Simulation summary

Q: What does r²SCAN give for Ca2Fe2CP2 (C2/m)?
A: The energy above the ground-state hull is 83 meV/atom, the cohesive energy Ec is 4.65 eV per atom, the density of states at the Fermi energy is 0.23 per eV per atom, the bare Sommerfeld coefficient is 3.78 mJ/(mol K²) and the crystallographic density Dx is 3.92 g/cm³.

Task: estimate the r²SCAN result for Ag13Al3 (Amm2).
Answer: energy above the ground-state hull 35 meV/atom, cohesive energy Ec 3.03 eV per atom, density of states at the Fermi energy 0.29 per eV per atom, bare Sommerfeld coefficient 11.0 mJ/(mol K²) and crystallographic density Dx 9.14 g/cm³

Q: What does r²SCAN give for Nb5Ga4 (P6_3/mcm)?
A: The energy above the ground-state hull is 16 meV/atom, the cohesive energy Ec is 5.26 eV per atom, the density of states at the Fermi energy is 0.37 per eV per atom, the bare Sommerfeld coefficient is 7.83 mJ/(mol K²) and the crystallographic density Dx is 8.28 g/cm³.

Task: estimate the r²SCAN result for Ca3Au9Sn2 (Immm).
Answer: energy above the ground-state hull 40 meV/atom, cohesive energy Ec 3.64 eV per atom, density of states at the Fermi energy 0.34 per eV per atom, bare Sommerfeld coefficient 11.2 mJ/(mol K²), crystallographic density Dx 11.61 g/cm³ and heat of formation with spin-orbit effects included -0.524 eV per atom

Task: estimate the r²SCAN result for Y2TiIr3Si4 (P-4m2).
Answer: energy above the ground-state hull 69 meV/atom, cohesive energy Ec 6.32 eV per atom, density of states at the Fermi energy 0.64 per eV per atom, bare Sommerfeld coefficient 15.0 mJ/(mol K²), crystallographic density Dx 8.90 g/cm³ and heat of formation with spin-orbit effects included -1.023 eV per atom

Q: What does r²SCAN give for ScAlSi (Pnma)?
A: The energy above the ground-state hull is 32 meV/atom, the cohesive energy Ec is 4.68 eV per atom, the density of states at the Fermi energy is 0.30 per eV per atom, the bare Sommerfeld coefficient is 2.13 mJ/(mol K²) and the crystallographic density Dx is 3.25 g/cm³.

Q: What does r²SCAN give for HfZn2Ga (P4/mmm)?
A: The energy above the ground-state hull is 0.0 meV/atom, the cohesive energy Ec is 3.42 eV per atom, the density of states at the Fermi energy is 0.26 per eV per atom, the bare Sommerfeld coefficient is 2.48 mJ/(mol K²), the crystallographic density Dx is 9.84 g/cm³ and the heat of formation with spin-orbit effects included is -0.383 eV per atom.

Task: estimate the r²SCAN result for Nb3AuZn (P213).
Answer: energy above the ground-state hull 50 meV/atom, cohesive energy Ec 4.97 eV per atom, density of states at the Fermi energy 0.73 per eV per atom, bare Sommerfeld coefficient 8.60 mJ/(mol K²), crystallographic density Dx 10.63 g/cm³ and heat of formation with spin-orbit effects included -0.152 eV per atom

Task: estimate the r²SCAN result for ScZrTi (P-3m1).
Answer: energy above the ground-state hull 83 meV/atom, cohesive energy Ec 4.72 eV per atom, density of states at the Fermi energy 0.82 per eV per atom, bare Sommerfeld coefficient 5.76 mJ/(mol K²) and crystallographic density Dx 4.68 g/cm³

Task: estimate the r²SCAN result for Y5Ni3 (P6_3/mcm).
Answer: energy above the ground-state hull 87 meV/atom, cohesive energy Ec 4.52 eV per atom, density of states at the Fermi energy 0.96 per eV per atom, bare Sommerfeld coefficient 18.08 mJ/(mol K²) and crystallographic density Dx 5.70 g/cm³

Task: estimate the r²SCAN result for Ti2CoNi9 (P4/mmm).
Answer: energy above the ground-state hull 36 meV/atom, cohesive energy Ec 4.94 eV per atom, density of states at the Fermi energy 0.77 per eV per atom, bare Sommerfeld coefficient 22.0 mJ/(mol K²) and crystallographic density Dx 8.46 g/cm³

Q: What does r²SCAN give for La6Rh3Zn (P2_1/m)?
A: The energy above the ground-state hull is 41 meV/atom, the cohesive energy Ec is 4.70 eV per atom, the density of states at the Fermi energy is 0.80 per eV per atom, the bare Sommerfeld coefficient is 18.8 mJ/(mol K²) and the crystallographic density Dx is 6.72 g/cm³.

Q: What does r²SCAN give for UPb (I4_1/amd)?
A: The energy above the ground-state hull is 87 meV/atom, the cohesive energy Ec is 4.20 eV per atom, the density of states at the Fermi energy is 0.98 per eV per atom, the bare Sommerfeld coefficient is 4.64 mJ/(mol K²), the crystallographic density Dx is 12.59 g/cm³ and the heat of formation with spin-orbit effects included is -0.062 eV per atom.
In the lab, it shows a density of 13.27 g/cm³ (tetragonal, related to α-ThSi2, X-ray density, X-ray powder diffraction). In the lab, UPb (phase not stated) shows a formation enthalpy of -37.6 kJ/mol (298 K).

Task: estimate the r²SCAN result for Sc5ZrAl4 (P4/mmm).
Answer: energy above the ground-state hull 49 meV/atom, cohesive energy Ec 4.40 eV per atom, density of states at the Fermi energy 0.60 per eV per atom, bare Sommerfeld coefficient 14.2 mJ/(mol K²) and crystallographic density Dx 3.49 g/cm³

Task: estimate the r²SCAN+rVV10 result for Tl5Pb3Br12 (P-62m).
Answer: energy above the ground-state hull 47 meV/atom, cohesive energy Ec 2.88 eV per atom, density of states at the Fermi energy 0.68 per eV per atom, bare Sommerfeld coefficient 32.2 mJ/(mol K²), crystallographic density Dx 6.36 g/cm³ and heat of formation with spin-orbit effects included -0.851 eV per atom

Task: estimate the r²SCAN result for Rb3Ca4F12 (Im-3).
Answer: energy above the ground-state hull 76 meV/atom, cohesive energy Ec 4.66 eV per atom, density of states at the Fermi energy 0.78 per eV per atom, bare Sommerfeld coefficient 34.8 mJ/(mol K²) and crystallographic density Dx 3.02 g/cm³